First-principles data

PBEsol+DMFT gives Hf3V5Zn2 [Amm2] a Sommerfeld coefficient of 53.68 mJ/(mol K²). r²SCAN gives MgO4RhSc [Imma] a lattice vibrational entropy at 50 K of 4.2 J/(mol K), a lattice vibrational entropy at 100 K of 19.6 J/(mol K), a lattice vibrational entropy at 200 K of 65.8 J/(mol K), a lattice vibrational entropy at 298 K of 111.3 J/(mol K), a lattice vibrational entropy at 600 K of 214.2 J/(mol K) and a lattice vibrational entropy at 1000 K of 298.9 J/(mol K). r²SCAN predicts that MgNi6Si4 [P-6m2] has an E above hull of 24 meV/atom, an atomization energy per atom of 4.88 eV per atom, a density of states at the Fermi energy of 0.32 per eV per atom, a γ_band of 8.4 mJ/(mol K²) and a mass density of 6.13 g/cc. r²SCAN gives Ga5Ir6Sc [Immm] an E above hull of 4 meV/atom, an atomization energy per atom of 5.67 eV per atom, a density of states at the Fermi energy of 0.28 per eV per atom, a γ_band of 7.9 mJ/(mol K²), a mass density of 15.06 g/cc and a DFT+SOC formation energy of -0.567 eV per atom. r²SCAN predicts that AsBa [P-6m2] has an absolute entropy at 298.15 K of 90.06 J/(mol K). r²SCAN gives AsCu2Ge2P3 [C2] a lattice vibrational entropy at 50 K of 23.2 J/(mol K), a lattice vibrational entropy at 100 K of 73.6 J/(mol K), a lattice vibrational entropy at 200 K of 165.6 J/(mol K), a lattice vibrational entropy at 298 K of 233.6 J/(mol K), a lattice vibrational entropy at 600 K of 365.6 J/(mol K) and a lattice vibrational entropy at 1000 K of 465.6 J/(mol K). As measured, Pd (Fm-3m) has a cohesive energy of 93 kcal/mol (298 K) and a density of 12.02 g/cm³ (wrought metal). As measured, Pd (phase not stated) has a Sommerfeld coefficient of 9.45 mJ/(mol K²) (zero field, at 0 K, low-temperature heat capacity). r²SCAN predicts that Pd [R-3m] has an E above hull of 19 meV/atom, an atomization energy per atom of 4.08 eV per atom, a density of states at the Fermi energy of 1.28 per eV per atom, a γ_band of 3.01 mJ/(mol K²) and a mass density of 11.78 g/cc. r²SCAN predicts that Al5CoNi4 [P4/mmm] has an E above hull of 5 meV/atom, an atomization energy per atom of 4.78 eV per atom, a density of states at the Fermi energy of 0.38 per eV per atom, a γ_band of 9.0 mJ/(mol K²) and a mass density of 6.10 g/cc. r²SCAN predicts that YNiGa4 [Cmcm] has a lattice vibrational entropy at 50 K of 22.2 J/(mol K), a lattice vibrational entropy at 100 K of 75.6 J/(mol K), a lattice vibrational entropy at 200 K of 159.0 J/(mol K), a lattice vibrational entropy at 298 K of 214.2 J/(mol K), a lattice vibrational entropy at 600 K of 316.2 J/(mol K) and a lattice vibrational entropy at 1000 K of 391.8 J/(mol K). r²SCAN predicts that CoSn2Zr2 [C2/m] has an E above hull of 75 meV/atom, an atomization energy per atom of 4.97 eV per atom, a density of states at the Fermi energy of 0.39 per eV per atom, a γ_band of 4.55 mJ/(mol K²), a mass density of 7.89 g/cc and a DFT+SOC formation energy of -0.443 eV per atom. r²SCAN predicts that Ca4N8Ta3Ti [R-3m] has an E above hull of 21 meV/atom, an atomization energy per atom of 6.20 eV per atom, a density of states at the Fermi energy of 0.29 per eV per atom, a γ_band of 11.0 mJ/(mol K²), a mass density of 7.52 g/cc and a DFT+SOC formation energy of -1.498 eV per atom. r²SCAN predicts that Ir2GeSb [Pmc21] has an E above hull of 42 meV/atom, an atomization energy per atom of 5.46 eV per atom, a density of states at the Fermi energy of 0.15 per eV per atom, a γ_band of 1.40 mJ/(mol K²), a mass density of 13.79 g/cc and a DFT+SOC formation energy of -0.255 eV per atom. r2SCAN+U predicts that FFeO4P [C2/c] has a lattice vibrational entropy at 50 K of 9.1 J/(mol K), a lattice vibrational entropy at 100 K of 32.9 J/(mol K), a lattice vibrational entropy at 200 K of 85.4 J/(mol K), a lattice vibrational entropy at 298 K of 130.9 J/(mol K), a lattice vibrational entropy at 600 K of 230.3 J/(mol K) and a lattice vibrational entropy at 1000 K of 312.9 J/(mol K). r²SCAN gives Ba3Pt8Ga [R3m] an E above hull of 95 meV/atom, an atomization energy per atom of 5.25 eV per atom, a density of states at the Fermi energy of 0.31 per eV per atom, a γ_band of 8.9 mJ/(mol K²), a mass density of 13.71 g/cc and a DFT+SOC formation energy of -0.668 eV per atom. r²SCAN predicts that Mg2O3Zn [Cc] has a heat capacity Cv at 50 K of 12.0 J/(mol K), a heat capacity Cv at 100 K of 37.8 J/(mol K), a heat capacity Cv at 200 K of 84.6 J/(mol K), a heat capacity Cv at 298 K of 111.6 J/(mol K), a heat capacity Cv at 600 K of 138.0 J/(mol K) and a heat capacity Cv at 1000 K of 145.2 J/(mol K). r2SCAN+U gives CeCr4Am3O12 [Pm] a density of states at the Fermi energy of 0.21 per eV per atom, a γ_band of 10.0 mJ/(mol K²) and a mass density of 9.17 g/cc. r²SCAN gives CaPtTeO6 [P312] a lattice vibrational entropy at 50 K of 9.9 J/(mol K), a lattice vibrational entropy at 100 K of 36.9 J/(mol K), a lattice vibrational entropy at 200 K of 100.8 J/(mol K), a lattice vibrational entropy at 298 K of 158.4 J/(mol K), a lattice vibrational entropy at 600 K of 288.9 J/(mol K) and a lattice vibrational entropy at 1000 K of 397.8 J/(mol K). Experiment gives Al3Sc (Pm-3m) a density of 3.032 g/cm³ (X-ray density). r²SCAN predicts that Al3Sc [P63/mmc] has an E above hull of 14 meV/atom, an atomization energy per atom of 4.17 eV per atom, a density of states at the Fermi energy of 0.24 per eV per atom, a γ_band of 2.28 mJ/(mol K²) and a mass density of 3.06 g/cc. PBEsol+DMFT predicts that CoNi2 [C2/c] has a Sommerfeld coefficient of 77.82 mJ/(mol K²). r²SCAN gives Ni3Sn4 with Pd on 3 of 9 Ni sites a volumetric change from elements to compound of -10.3 %, a formation energy of -0.334 eV/atom and an E_hull (compound itself excluded from the hull) of 0.0019 eV/atom. r²SCAN gives GaLa12Si5 [Immm] an E above hull of 38 meV/atom, an atomization energy per atom of 4.62 eV per atom, a density of states at the Fermi energy of 0.79 per eV per atom, a γ_band of 33.5 mJ/(mol K²) and a mass density of 5.75 g/cc. PET-MAD, harmonic, at constant volume, on a structure that the potential relaxed and DFT didn't gives N5ScSi3 [P21/m] a harmonic heat capacity at 298 K by a learned potential of 130.5 J/(mol K). a learned potential, harmonic, at constant volume, without any electrons' part, on a structure that the potential relaxed and DFT didn't gives BPSi2 [I-42d] a harmonic heat capacity at 298 K by a learned potential of 69.2 J/(mol K). r²SCAN gives IrK2Nd2O7 [R-3c] a lattice vibrational entropy at 50 K of 28 J/(mol K), a lattice vibrational entropy at 100 K of 91 J/(mol K), a lattice vibrational entropy at 200 K of 206 J/(mol K), a lattice vibrational entropy at 298 K of 298 J/(mol K), a lattice vibrational entropy at 600 K of 485 J/(mol K) and a lattice vibrational entropy at 1000 K of 632 J/(mol K). PBEsol+DMFT gives VSe2 [C2/m] a Sommerfeld coefficient of 7.134 mJ/(mol K²). r²SCAN gives Mn3Ni [Fm-3m] an E above hull of 28 meV/atom, an atomization energy per atom of 3.70 eV per atom, a density of states at the Fermi energy of 0.69 per eV per atom, a γ_band of 6.48 mJ/(mol K²) and a mass density of 6.99 g/cc. r²SCAN gives NiPt6Ta [Fmmm] an E above hull of 65 meV/atom, an atomization energy per atom of 6.24 eV per atom, a density of states at the Fermi energy of 0.68 per eV per atom, a γ_band of 12.88 mJ/(mol K²), a mass density of 19.55 g/cc and a DFT+SOC formation energy of -0.388 eV per atom. r2SCAN+rVV10 predicts that Cr2Se6Tl3Zr [C2/m] has an E above hull of 18 meV/atom, an atomization energy per atom of 3.93 eV per atom, a density of states at the Fermi energy of 0.20 per eV per atom, a γ_band of 5.6 mJ/(mol K²), a mass density of 7.30 g/cc and a DFT+SOC formation energy of -0.840 eV per atom. a learned potential, quasi-harmonic to first order, at constant pressure, without any electrons' part, on a structure that the potential relaxed and DFT didn't predicts that NSi3Zr5 [P63/mcm] has a Cp at 300 K (MLIP) of 198.0 J/(mol K). r²SCAN predicts that Fe-Co-Ta-Nb metallic glass (27 at.% Co, 17 at.% Ta and 12 at.% Nb, balance Fe) (remark: a learned potential made the glass) has a vibrational entropy (300 K) of 3.90 k_B per atom and a zero-point energy (ZPE) of 33.0 meV/atom. r²SCAN gives BiC2Sc4Si [P-6m2] an E above hull of 47 meV/atom, an atomization energy per atom of 5.50 eV per atom, a density of states at the Fermi energy of 0.30 per eV per atom, a γ_band of 5.76 mJ/(mol K²), a mass density of 5.19 g/cc and a DFT+SOC formation energy of -0.702 eV per atom. PBEsol+DMFT gives C4H12Br4CuN2 [C2/c] (under 6 GPa) a Sommerfeld coefficient of 27.19 mJ/(mol K²).